Compound	Symmetry	System	lab value	Theory	Remark	γ_surf [J m⁻²]
Pd	R-3m, #166	(0001)-oriented surface, 4.5 Å film	Pd (fcc, Fm-3m): mean surface energy = 2.1 J/m²	EAM (force field)	-	1.19
WTiC2	P63/mmc, #194	(10-12)-oriented surface	-	r²SCAN	-	2.83
NaYS2	R-3m	(10-14) surface	-	r²SCAN	-	0.51
LaMnFeSi2	I-4m2	(100) surface, 4.0 Å film	-	HSE	doubtful: it includes the strain energy of another functional's geometry	1.52
WCo2Ni	I4/mmm	(100) surface, 3.6 Å film	-	r²SCAN	-	3.34
Mg5LaSb9Se9S11	P1, #1	(001)-oriented surface	-	r²SCAN	-	0.10
CrTiAs2	P-3m1, #164	(01-12)-oriented surface	-	r²SCAN	-	1.19
SnV	I4/mmm, #139	(001)-oriented surface, 7.4 Å film	-	BLYP	doubtful: it includes the strain energy of another functional's geometry	0.29
Ti2AlO5	Cmc21, #36	(100)-oriented surface	-	r²SCAN	-	1.10
CrV2Ti	Immm, #71	(001)-oriented surface	-	r²SCAN	-	2.27
NiCaGe	P4/nmm, #129	(100)-oriented surface, 6.2 Å film	-	LDA	doubtful: it includes the strain energy of another functional's geometry	1.10
Zr8N5	R-3m, #166	(01-15)-oriented surface	-	r²SCAN	-	2.15
NbScN2	P63/mmc, #194	(11-20)-oriented surface, 6.1 Å film	-	GGA-PBEsol	-	3.14
BaTeSe3	Pnma, #62	(100)-oriented surface, Te-terminated, with 3 Se beneath	-	r²SCAN+rVV10	-	0.37
PaTl3F8	Pm-3m, #221	(110)-oriented surface	-	r²SCAN	-	0.16
Pd4Gd3	R-3, #148	(3-2-12)-oriented surface	-	r²SCAN	-	1.19
Hg2AgBS4	Pmn21, #31	(210)-oriented surface	-	r²SCAN+rVV10	-	0.38
Bi2SnCd	I-42d, #122	(110)-oriented surface	-	r²SCAN	-	0.34
Cu2ZnGeSe2S2	Pmn21	(110) surface	-	r²SCAN	-	0.30
BiZrHf	I4mm, #107	(110)-oriented surface, 5.3 Å film	-	r²SCAN	-	0.98
Ga6CuNi2Co	P3m1, #156	(20-21)-oriented surface, no spin	-	r²SCAN	-	1.50
Mo2Y2Ge2C	C2/m, #12	(100)-oriented surface, 4.6 Å film	-	MACE-MPA-0 (machine-learned potential)	-	2.36
Be4TeSe3	P-43m	(110) surface	-	r²SCAN+rVV10	-	0.63
TbTlS2	R-3m, #166	(0001)-oriented surface, terminated by half a layer of Tl, with S beneath	-	r²SCAN+rVV10	-	0.33
GdNiO3	Pnma	(121) surface, ending in O over 4 O and Gd	-	r²SCAN	-	1.70
Co3MnB2	Fmm2, #42	(110)-oriented surface, 5.4 Å film	-	HSE03	doubtful: it includes the strain energy of another functional's geometry	2.14
AlFe2B2	Cmmm, #65	(101)-oriented surface	-	r²SCAN	-	2.30
TaCa2O4	Pbca, #61	(111)-oriented surface	-	r²SCAN	-	0.74
PrTe2Se	Cmcm, #63	(010)-oriented surface, terminated by 2 Te, with Pr beneath	-	r²SCAN+rVV10	-	0.19
Sr2N	R-3m	(01-18) surface	-	r²SCAN+rVV10	-	0.69
Sc3O	P63/mcm, #193	(11-21)-oriented surface, terminated by half a layer of O, with Sc beneath	-	r²SCAN	-	1.33
LaBa2SF5	P4/nmm, #129	(103)-oriented surface	-	r²SCAN	-	0.46